DFT results

We ran r²SCAN+rVV10 on Ta₂Se₃ [R3m] and found that its volume of the unit cell (hexagonal axes, Z = 3) is 300.9 Å³.
When MnRhCd2 [Fm-3m] is calculated with SevenNet-0 (machine-learned potential), the cell volume V is 277.5 Å³ and the number of atoms in the cell is 16.
When Co2Ir2NiAg [Amm2] is calculated with SevenNet-0 (machine-learned potential), the unit-cell volume is 161.4 Å³ and the number of atoms in the cell is 12.
When Ta3Cr2 [I4/mmm] is calculated with PBEsol, the cell volume (10 atoms) is 150.2 Å³ and the volume per atom is 15.02 Å³.
When YAP (YAlO₃) is calculated with revTPSS, the volume of the conventional unit cell (Z = 4) is 205.0 Å³.
We ran r²SCAN+D3(BJ) on NbPt₂SSe₅ [P3m1] and found that its unit-cell volume is 192.9 Å³ and its number of formula units Z is 1.
We ran r2SCAN on NaCl-type CdTe and found that its conventional cell volume (Z = 4) is 225.1 Å³ and its volume per atom is 28.14 Å³.
We ran r2SCAN on Mn₄Al₅Bi [P4/nmm] and found that its unit cell volume (Z = 2) is 329.4 Å³.